[r2SCAN] ZrCuSi (space group Pnma, #62), (100) face, terminated by a half-occupied layer of Zr over a half-occupied layer of Zr and Cu: surface energy = 2.24 J m-2
[r²SCAN+rVV10] CsCd4As3 (space group P4/mmm, #123), (103) face: surface energy = 0.45 J m-2
[r²SCAN+rVV10] LaPS (space group Pnma), (101) surface: surface energy = 0.76 J m-2
[r2SCAN] NaAu2 (space group Fd-3m, #227), (110) face, terminated by a half-occupied layer of Au over NaAu: surface energy = 0.84 J m-2